r²SCAN run on Cr4Mn2Zn3N3 [C2/c] finished: Cr-3d N(E_F) per eV per Cr atom = 0.51, Mn-3d N(E_F) per eV per Mn atom = 0.26, Zn-3d N(E_F) per eV per Zn atom = 0.008, N-2p N(E_F) per eV per N atom = 0.054
r²SCAN run on orthorhombic BaCaAg₂Sn₂ [Imm2] finished: E_f = -0.56 eV per atom
HSE run on trigonal SrVAsO₆ [P312] finished: theoretical E_g = 3.18 eV
HSE run on hexagonal lanthanum oxide, defect pair of a Sr-for-La substitution and a vacancy on the La sublattice (Sr_La–V_La) (remark: Sr_La–v_La(+1) can rearrange into a lower defect; the host may rearrange around Sr_La–v_La(+1); a lower state of Sr_La–v_La(+1) may be missing; the host may rearrange around Sr_La(+1); the host may rearrange around v_La(0)) finished: E_bind (Fermi level at the host's own trapped hole's level, energy cost of separating the pair) = 1.52 eV
HSE run on Ag2TiF6 [P-31m] finished: theoretical E_g = 4.51 eV
r²SCAN run on trigonal Rb₃SrCd₂F₉ [P3̄m1] finished: density-of-states mass of conduction electrons = 0.52 m_e, N_c at 300 K = 9.4e+18 cm⁻³, splitting between the lowest and second-lowest conduction bands = 2.50 eV, hole effective mass m_h* = 1.8 m_e, valence-band density-of-states effective mass = 10 m_e, effective density of states at the valence band edge at 300 K = 7.9e+20 cm⁻³
r²SCAN+rVV10 run on tetragonal RbAg₂SbS₄ [I4̄2m] finished: density-of-states mass of conduction electrons = 0.26 m_e, N_c at 300 K = 3.3e+18 cm⁻³, splitting between the lowest and second-lowest conduction bands = 2.10 eV, hole effective mass m_h* = 0.63 m_e, valence-band density-of-states effective mass = 0.63 m_e, effective density of states at the valence band edge at 300 K = 1.3e+19 cm⁻³
r²SCAN+rVV10 run on monoclinic C₅H₁₁CuNO₇S [P2₁] finished: ⟨q_Bader⟩(N) = -1.09 e, ⟨q_Bader⟩(H) = 0.43 e, ⟨q_Bader⟩(Cu) = 1.24 e, ⟨q_Bader⟩(C) = 0.78 e, ⟨q_Bader⟩(O) = -1.26 e, ⟨q_Bader⟩(S) = 0.03 e